{"compound": "Zr2NpSr3N6", "space_group": "C2/m", "method": "r²SCAN", "formation energy relative to the convex hull [meV atom⁻¹]": 3, "cohesive energy E_c [eV atom⁻¹]": 5.66, "DOS at the Fermi level [per eV per atom]": 0.07, "band-structure Sommerfeld coefficient γ_band [mJ/(mol K²)]": 2.2, "density [g/cm³]": 6.96, "energy of formation including the spin-orbit interaction [eV atom⁻¹]": -1.505}
{"compound": "Ni4HfS4", "space_group": "I-42m", "system": "biaxially strained by +1% in the (110) plane, cell otherwise fixed", "method": "PBEsol+DMFT", "Sommerfeld coefficient γ [mJ/(mol K²)]": 94.68}
{"compound": "AlB2-type MoB2", "system": "(11-20) biaxial strain, ε = -1.5%", "method": "PBEsol+DMFT", "Sommerfeld coefficient γ [mJ/(mol K²)]": 3.930, "observed": "unstrained MoB2 (phase not stated): Sommerfeld coefficient = 3.39 mJ/(mol K²)"}
{"compound": "PtFeBa2O6", "space_group": "Fm-3m", "method": "r2SCAN+U", "formation energy relative to the convex hull [meV atom⁻¹]": 18, "DOS at the Fermi level [per eV per atom]": 0.33, "band-structure Sommerfeld coefficient γ_band [mJ/(mol K²)]": 7.8, "density [g/cm³]": 7.91, "energy of formation including the spin-orbit interaction [eV atom⁻¹]": -2.015}
{"compound": "MoTbO4Cl", "space_group": "C2/m", "method": "r²SCAN", "50 K vibrational entropy [J/(mol K)]": 18.2, "100 K vibrational entropy [J/(mol K)]": 56.0, "200 K vibrational entropy [J/(mol K)]": 124.6, "298 K vibrational entropy [J/(mol K)]": 175.7, "600 K vibrational entropy [J/(mol K)]": 281.4, "1000 K vibrational entropy [J/(mol K)]": 366.1}
{"compound": "Ir2MoMg", "space_group": "P4/mmm", "method": "r²SCAN", "formation energy relative to the convex hull [meV atom⁻¹]": 0.0, "cohesive energy E_c [eV atom⁻¹]": 5.77, "DOS at the Fermi level [per eV per atom]": 0.52, "band-structure Sommerfeld coefficient γ_band [mJ/(mol K²)]": 4.88, "density [g/cm³]": 14.07, "energy of formation including the spin-orbit interaction [eV atom⁻¹]": -0.361}
{"compound": "In3PdCa6", "space_group": "P21/m", "method": "r²SCAN", "formation energy relative to the convex hull [meV atom⁻¹]": 53, "cohesive energy E_c [eV atom⁻¹]": 2.88, "DOS at the Fermi level [per eV per atom]": 0.46, "band-structure Sommerfeld coefficient γ_band [mJ/(mol K²)]": 10.7, "density [g/cm³]": 3.98}
{"compound": "Ni3MgB", "space_group": "Pm-3m", "method": "r²SCAN", "formation energy relative to the convex hull [meV atom⁻¹]": 74, "cohesive energy E_c [eV atom⁻¹]": 4.60, "DOS at the Fermi level [per eV per atom]": 0.63, "band-structure Sommerfeld coefficient γ_band [mJ/(mol K²)]": 7.45, "density [g/cm³]": 6.26}